DFT results

With r²SCAN, we obtain for Pr2Co5B2 in Cmcm a nearest-neighbour Co–B distance of 2.01 Å, a dNN(Co–Co) of 2.54 Å and a nearest-neighbour Pr–Co distance of 2.90 Å.

With r²SCAN, we obtain for La2RuIr3Ge4 in P-4m2 a nearest-neighbour Ir–Ge distance of 2.49 Å, a nearest-neighbour Ru–Ge distance of 2.49 Å and a nearest-neighbour La–Ge distance of 3.29 Å.

With r2SCAN+rVV10, we obtain for C14H10Cu2N6O in Pc a nearest-neighbour Cu–N distance of 1.87 Å.

Calculations on AlB2-type HoB2 with r²SCAN yield a dNN(B–B) of 1.89 Å and a nearest-neighbour Ho–B distance of 2.69 Å.

With r²SCAN, we obtain for BaPtSnSi2 in I4mm a nearest-neighbour Pt–Si distance of 2.47 Å, a nearest-neighbour Pt–Sn distance of 2.79 Å and a nearest-neighbour Ba–Sn distance of 3.43 Å.

Calculations on spinel MgCo2O4 with r2SCAN+U yield a nearest-neighbour Co–O distance of 1.92 Å and a nearest-neighbour Mg–O distance of 1.94 Å.

With r2SCAN+rVV10, we obtain for C12H13F3N2O5 in P1 a nearest-neighbour H–N distance of 1.02 Å, a nearest-neighbour H–O distance of 1.04 Å, a nearest-neighbour C–H distance of 1.08 Å, a nearest-neighbour C–O distance of 1.21 Å, a nearest-neighbour C–F distance of 1.34 Å and a nearest-neighbour C–N distance of 1.34 Å.

With r²SCAN, we obtain for LaCo3Si7 in R-3c a nearest-neighbour Co–Si distance of 2.32 Å and a nearest-neighbour La–Co distance of 3.00 Å.

With r2SCAN+rVV10, we obtain for CaReO4I in C2/m a nearest-neighbour Re–O distance of 1.72 Å, a nearest-neighbour Ca–O distance of 2.34 Å and a nearest-neighbour Ca–I distance of 3.06 Å.

Calculations on C12H11Br2HgN9O in P-1 with r2SCAN+rVV10 yield a nearest-neighbour O–H distance of 0.97 Å, a nearest-neighbour C–H distance of 1.08 Å, a nearest-neighbour C–N distance of 1.32 Å, a dNN(N–N) of 1.36 Å, a nearest-neighbour H–Br distance of 2.48 Å and a nearest-neighbour Hg–Br distance of 2.49 Å.

Calculations on Tl5Pu3O12 in P-62m with r2SCAN+U yield a nearest-neighbour Pu–O distance of 1.86 Å and a nearest-neighbour Tl–O distance of 2.81 Å.

Calculations on cubic perovskite GdAlO3 with r²SCAN yield a nearest-neighbour Al–O distance of 1.85 Å and a nearest-neighbour Gd–O distance of 2.62 Å.

With r²SCAN, we obtain for Na3PuS4 in P2/c a nearest-neighbour Pu–S distance of 2.56 Å and a nearest-neighbour Na–S distance of 2.79 Å.

Calculations on Y4Au3Sn in Pmm2 with r²SCAN yield a nearest-neighbour Y–Au distance of 2.96 Å and a nearest-neighbour Au–Sn distance of 2.99 Å.

Calculations on Pu2C3 in I-43d with r²SCAN yield a dNN(C–C) of 1.35 Å and a nearest-neighbour Pu–C distance of 2.54 Å.

With r²SCAN, we obtain for RbThReN4 in P21/m a nearest-neighbour Re–N distance of 1.78 Å, a nearest-neighbour Th–N distance of 2.40 Å and a nearest-neighbour Rb–N distance of 2.96 Å.

Calculations on FrBaNbS4 in P21/m with r2SCAN+rVV10 yield a nearest-neighbour Nb–S distance of 2.26 Å, a nearest-neighbour Ba–S distance of 3.18 Å and a nearest-neighbour Fr–S distance of 3.58 Å.

Calculations on La2GaAl2Ge in P-6m2 with r²SCAN yield a nearest-neighbour Al–Ge distance of 2.49 Å, a nearest-neighbour Ga–Al distance of 2.49 Å and a nearest-neighbour La–Al distance of 3.35 Å.

Calculations on Ti5NbPt6 in Cmmm with r²SCAN yield a nearest-neighbour Ti–Pt distance of 2.76 Å and a nearest-neighbour Ti–Nb distance of 2.79 Å.

With r²SCAN, we obtain for SrZn12 in I4/mmm a dNN(Zn–Zn) of 2.56 Å and a nearest-neighbour Sr–Zn distance of 3.20 Å.

Calculations on KCr3(SO4)2(OH)6 in R-3m with r2SCAN+U yield a nearest-neighbour H–O distance of 0.97 Å, a nearest-neighbour S–O distance of 1.46 Å, a nearest-neighbour Cr–O distance of 1.97 Å and a nearest-neighbour K–O distance of 2.83 Å.

Calculations on Y2TiPt3Ga4 in P-4m2 with r²SCAN yield a nearest-neighbour Pt–Ga distance of 2.47 Å, a nearest-neighbour Ti–Ga distance of 2.61 Å and a nearest-neighbour Y–Ga distance of 3.09 Å.

Calculations on Ca2Ge2Si in C2/m with r²SCAN yield a nearest-neighbour Ge–Si distance of 2.45 Å, a dNN(Ge–Ge) of 2.46 Å, a nearest-neighbour Ca–Ge distance of 2.92 Å and a nearest-neighbour Ca–Si distance of 2.96 Å.

Calculations on UPu2S5 in Pnma with r²SCAN yield a nearest-neighbour U–S distance of 2.66 Å and a nearest-neighbour Pu–S distance of 2.88 Å.